AgBS2 (I-42d); r2SCAN meta-GGA; conventional cell volume 258.2 Å³; number of formula units Z 4
AmBNNi (No. 129); r2SCAN meta-GGA; conventional cell volume (Z = 2) 95.84 Å³